Within r²SCAN, SiO2 [I-42d, no. 122] is found to have a unit cell volume of 179.0 Å³ and a number of atoms in the cell of 12.